GGA-PBEsol gives In₄AuAg (P4/mmm, No. 123) (on the lattice of NiAuIn4) a phonon-limited resistivity at 300 K of 6.4 μΩ cm. r2SCAN meta-GGA gives BaAuGe3 (I4mm) a phonon-limited resistivity at 300 K of 21.0 μΩ cm. r2SCAN meta-GGA predicts that VZrHfN₃ (P6̄m2, No. 187) (remark: doubtful) has a phonon-limited resistivity at 300 K of 117.5 μΩ cm. r2SCAN meta-GGA predicts that C15b Cu₅Zr has a phonon-limited resistivity at 300 K of 33.0 μΩ cm. r2SCAN meta-GGA predicts that V₅SiB₂ (I4/mcm, No. 140) has a phonon-limited resistivity at 300 K of 23.0 μΩ cm. r2SCAN meta-GGA gives ZnV₄GeC₂ (P6̄m2, No. 187) a phonon-limited resistivity at 300 K of 57.1 μΩ cm. r2SCAN meta-GGA gives In₄PdSr (Cmcm, No. 63) a phonon-limited resistivity at 300 K of 20.0 μΩ cm. r2SCAN meta-GGA gives MoNbN (P31m, No. 157) a phonon-limited resistivity at 300 K of 72.1 μΩ cm. r2SCAN meta-GGA predicts that SnHfZr (P4/nmm, No. 129) has a phonon-limited resistivity at 300 K of 42.9 μΩ cm. r2SCAN meta-GGA gives Mo₃Nb₂Ta (P4/mmm, No. 123) a phonon-limited resistivity at 300 K of 5.0 μΩ cm. r2SCAN meta-GGA gives AuLaSi₂ (R3̄m, No. 166) a phonon-limited resistivity at 300 K of 46.2 μΩ cm. PBEsol+SOC gives AuLaSb₂ (P4/nmm, No. 129) a phonon-limited resistivity at 300 K of 40.0 μΩ cm.